Calculated properties

C13H18ClNO2S (P-1) by r²SCAN+rVV10 → C 2p orbital occupancy per atom 2.9, centre of gravity of the occupied C 2p states with respect to the top of the valence band -4.19 eV, H 1s orbital occupancy per atom 0.7, centre of gravity of the occupied H 1s states with respect to the top of the valence band -4.73 eV, O 2p orbital occupancy per atom 4.8, centre of gravity of the occupied O 2p states with respect to the top of the valence band -3.17 eV
Pa3C2As (P63/mmc) by r²SCAN → bulk modulus B 161 GPa
Zr4Fe7Ge6 (Im-3m) by PBEsol+DMFT → maximum long-time d-shell magnetic moment in the paramagnetic phase 1.064 μB, highest instantaneous on-site magnetic moment of the d electrons 2.022 μB, QP mass enhancement 2.363
In0.125Al0.875As0.8125P0.1875/AlAsP (62.5% P), (001) orientation, at the in-plane lattice constant of GaAs by HSE06 + SOC → conduction band offset (AlAs0.375P0.625 relative to In0.125Al0.875As0.8125P0.1875) -0.270 eV, valence band offset (In0.125Al0.875As0.8125P0.1875 relative to AlAs0.375P0.625) 0.240 eV, computed band gap of In0.125Al0.875As0.8125P0.1875 1.926 eV, computed band gap of AlAs0.375P0.625 1.895 eV
TaNbCrRu (P4mm) by r²SCAN → electronic density of states N(E_F) with SO coupling 0.30 per eV per atom, binding energy per atom relative to free atoms (SOC included) 6.09 eV per atom
Sc2Ge2Se5 (Cm), neutral V_Se (site 1 of 5), simulation box of 36 atoms by PBEsol → computed highest occupied to lowest unoccupied eigenvalue gap 0.088 eV
alpha-gallium fluoride, Si_Ga, at the defect's most favorable μ limit by r²SCAN with HSE06 band edges (remark: further charges may be stable) → defect formation energy ΔH_D,q (q = +1, E_F = E_V) -5.41 eV, defect formation energy ΔH_D,q (q = 0, E_F = E_V) 1.61 eV
Cs2Li2HfS4 (C222) by HLE17 → computed band gap E_g 3.68 eV
Sr6Sc2Al4O15 (C2), N_O, Wyck. 4c, x/a = 0.24, y/b = 0.3, z/c = 0.23 by r²SCAN with HSE06 band edges → no. of unpaired e⁻ (charge +1) 2, no. of unpaired e⁻ (charge 0) 1, no. of unpaired e⁻ (charge -1) 0.00
B1 praseodymium arsenide, (110)-oriented surface, a half-occupied layer of PrAs termination above PrAs by r²SCAN+rVV10 → E_vac − E_F 3.86 eV
Na2Li3FeO4 (Pnnm) by r²SCAN+U → b-axis hole effective mass 3.0 m_0, effective mass of holes in the c direction 4.3 m_0, hole effective mass along [100] 47 m_0
SrZr0.125Sn0.875O3 (Pnma), chemically disordered alloy by r²SCAN → heat of mixing -3.9 meV/atom, mixing enthalpy interaction parameter -0.179 eV per shared site, density 6.25 g/cm^3, (V − V_Vegard)/V_Vegard 0.0 %
Li4Si2H (Cmmm), (010)-oriented surface, Li termination above Si and, on the other side, Li2H termination above Li by r²SCAN → surface energy averaged over both terminations 0.65 J/m2, isotropic part of the mean tensile surface stress 0.1 N/m
Sr2Lu2O5 (P4/mmm) by SOGGA → effective mass of electrons 0.35 m_0
MoAl (P4/nmm) by r²SCAN → cell volume per atom 15.2 Å3/atom
Ga3AlO6 (R-3), Ga_i, at the defect's most favorable μ limit by r²SCAN with HSE06 band edges (remark: further charges may be stable) → defect formation energy ΔH_D,q (q = +1, E_F = E_V) 2.72 eV
BaIn2ZrSe6 (R-3m) by r²SCAN → density 5.45 g/cm^3, decomposition energy (negative if stable) 176 meV/atom, cohesive energy E_c 3.95 eV per atom
Ti(SeO3)2 (P21/c) by r²SCAN+rVV10 → bulk modulus B 30 GPa
C12H14Cl2N6O4 (P-1) by r²SCAN+rVV10 shifted to the HSE06 gap → n_∞ 1.73, ion-clamped dielectric constant 2.99, n at 589 nm 1.77, double refraction at long wavelengths 0.260, birefringence (λ = 589 nm) 0.291, Abbe number V_d 24
La2Pd2O5 (P42/m), electrons by HSE06 + SOC → 300 K Seebeck coefficient when doped to 1e+18 carriers per cubic centimeter -556 μV/K, 300 K Seebeck coefficient when doped to 1e+19 carriers per cubic centimeter -359 μV/K, 300 K Seebeck coefficient when doped to 1e+20 carriers per cubic centimeter -179 μV/K, 300 K Seebeck coefficient when doped to 1e+21 carriers per cubic centimeter -85 μV/K
Ta2PtAl3 (P63/mmc) by SevenNet-l3i5 (machine-learned potential) → Hill-averaged shear modulus G_H 52.56 GPa, isotropic Young's modulus in the Voigt–Reuss–Hill (VRH) scheme 144.2 GPa, c11 249.6 GPa, c12 145.0 GPa, c13 148.4 GPa, c33 306.9 GPa
BiMoO3 (P-1) by r²SCAN+rVV10 → density 7.64 g/cm^3, decomposition energy (negative if stable) 73 meV/atom, cohesive energy E_c 5.13 eV per atom, D(E_F) 0.28 per eV per atom
BaRh2In5 (Immm) by r²SCAN → heat of formation -0.53 eV per atom
ZnSe (zinc selenide) (R3m) by r²SCAN → dimensionless Fröhlich coupling strength for electrons 0.382, stabilisation energy of the electron polaron 12 meV, electron polaron mass 0.14 m_0, hole–LO-phonon Fröhlich coupling α_h 0.892, polaron binding energy E_p (holes) 28 meV, polaron-renormalized hole effective mass 1.0 m_0